r²SCAN+U shifted to the HSE06 gap run on LiFe3O4 in P-1 finished: calculated excess of the optical onset over the energy gap = 0.03 eV, direct-transition absorption onset at α = 10 × 10⁴ cm⁻¹ = 1.45 eV, ideal solar cell efficiency η (thickness L = 0.5 μm, direct absorption) = 32.2 %
r²SCAN+rVV10 shifted to the HSE06 gap run on Tl3Dy2AcTe6 (thallium dysprosium actinium telluride) in C2/m, monoclinic (remark: 4f levels left out) finished: calculated excess of the optical onset over the energy gap = 1.11 eV, direct-transition absorption onset at α = 10 × 10⁴ cm⁻¹ = 2.88 eV, α_dir(589 nm) = 0.066 per μm, ideal solar cell efficiency η (thickness L = 0.5 μm, direct absorption) = 7.6 %
r²SCAN+rVV10 shifted to the HSE06 gap run on PbSb2Te4 in R-3m, rhombohedral finished: calculated excess of the optical onset over the energy gap = 0.23 eV, direct-transition absorption onset at α = 10 × 10⁴ cm⁻¹ = 1.21 eV, α_dir(589 nm) = 120 per μm, ideal solar cell efficiency η (thickness L = 0.5 μm, direct absorption) = 17.2 %
r²SCAN+rVV10 shifted to the HSE06 gap run on CsCmTe2 in P63/mmc finished: calculated excess of the optical onset over the energy gap = 0.14 eV, direct-transition absorption onset at α = 10 × 10⁴ cm⁻¹ = 2.75 eV, α_dir(589 nm) = 0.77 per μm, ideal solar cell efficiency η (thickness L = 0.5 μm, direct absorption) = 18.9 %
r²SCAN shifted to the HSE06 gap run on Ca6MnN5 (calcium manganese nitride) in P6_3/mcm, hexagonal finished: calculated excess of the optical onset over the energy gap = 0.20 eV, direct-transition absorption onset at α = 10 × 10⁴ cm⁻¹ = 2.98 eV, α_dir(589 nm) = 0.00 per μm, ideal solar cell efficiency η (thickness L = 0.5 μm, direct absorption) = 11.4 %
r²SCAN shifted to the HSE06 gap run on Tl2PbRuF8 (thallium lead ruthenium fluoride) in P2/m, monoclinic finished: calculated excess of the optical onset over the energy gap = 1.06 eV, direct-transition absorption onset at α = 10 × 10⁴ cm⁻¹ = 3.62 eV, α_dir(589 nm) = 0.00 per μm, ideal solar cell efficiency η (thickness L = 0.5 μm, direct absorption) = 3.8 %
r²SCAN shifted to the HSE06 gap run on La2AcGaN4 (lanthanum actinium gallium nitride) in Cmcm, orthorhombic finished: calculated excess of the optical onset over the energy gap = 0.58 eV, direct-transition absorption onset at α = 10 × 10⁴ cm⁻¹ = 3.17 eV, α_dir(589 nm) = 2.4 per μm, ideal solar cell efficiency η (thickness L = 0.5 μm, direct absorption) = 16.1 %
r²SCAN+rVV10 shifted to the HSE06 gap run on Ag2MgSiTe4 in I-42m finished: calculated excess of the optical onset over the energy gap = 0.08 eV, direct-transition absorption onset at α = 10 × 10⁴ cm⁻¹ = 2.26 eV, α_dir(589 nm) = 9.5 per μm, ideal solar cell efficiency η (thickness L = 0.5 μm, direct absorption) = 29.4 %
r²SCAN+U shifted to the HSE06 gap run on PbCoOsO6 in P312 finished: calculated excess of the optical onset over the energy gap = 0.23 eV, direct-transition absorption onset at α = 10 × 10⁴ cm⁻¹ = 1.15 eV, α_dir(589 nm) = 29 per μm, ideal solar cell efficiency η (thickness L = 0.5 μm, direct absorption) = 19.2 %
r²SCAN+U shifted to the HSE06 gap run on CoFe3Mn2O24P6 in P1, triclinic finished: calculated excess of the optical onset over the energy gap = 0.10 eV, direct-transition absorption onset at α = 10 × 10⁴ cm⁻¹ = 2.59 eV, α_dir(589 nm) = 0.00 per μm, ideal solar cell efficiency η (thickness L = 0.5 μm, direct absorption) = 14.8 %
r²SCAN shifted to the HSE06 gap run on LiAg2Bi3S6 (lithium silver bismuth sulfide) in C2/m, monoclinic finished: calculated excess of the optical onset over the energy gap = 0.68 eV, direct-transition absorption onset at α = 10 × 10⁴ cm⁻¹ = 2.34 eV, α_dir(589 nm) = 2.3 per μm, ideal solar cell efficiency η (thickness L = 0.5 μm, direct absorption) = 13.5 %
r²SCAN+rVV10 shifted to the HSE06 gap run on Ba2ZnAs2 (barium zinc arsenide) in Cmc2_1, orthorhombic finished: calculated excess of the optical onset over the energy gap = 0.59 eV, direct-transition absorption onset at α = 10 × 10⁴ cm⁻¹ = 1.84 eV, α_dir(589 nm) = 15 per μm, ideal solar cell efficiency η (thickness L = 0.5 μm, direct absorption) = 15.2 %
r²SCAN+rVV10 shifted to the HSE06 gap run on K3VS4 in Pnma finished: calculated excess of the optical onset over the energy gap = 0.19 eV, direct-transition absorption onset at α = 10 × 10⁴ cm⁻¹ = 2.92 eV, α_dir(589 nm) = 0.00 per μm, ideal solar cell efficiency η (thickness L = 0.5 μm, direct absorption) = 7.0 %
r²SCAN+rVV10 shifted to the HSE06 gap run on Ra2US6 (radium uranium sulfide) in P4_2/nmc, tetragonal finished: calculated excess of the optical onset over the energy gap = 0.32 eV, direct-transition absorption onset at α = 10 × 10⁴ cm⁻¹ = 2.76 eV, α_dir(589 nm) = 0.00 per μm, ideal solar cell efficiency η (thickness L = 0.5 μm, direct absorption) = 14.1 %
r²SCAN shifted to the HSE06 gap run on P2S8Sr3 in P-3m1, trigonal finished: calculated excess of the optical onset over the energy gap = 0.96 eV, direct-transition absorption onset at α = 10 × 10⁴ cm⁻¹ = 4.40 eV, α_dir(589 nm) = 0.00 per μm, ideal solar cell efficiency η (thickness L = 0.5 μm, direct absorption) = 0.9 %
r²SCAN+rVV10 shifted to the HSE06 gap run on Br5CY3 in P-1, triclinic finished: calculated excess of the optical onset over the energy gap = 0.21 eV, direct-transition absorption onset at α = 10 × 10⁴ cm⁻¹ = 1.86 eV, α_dir(589 nm) = 22 per μm, ideal solar cell efficiency η (thickness L = 0.5 μm, direct absorption) = 24.1 %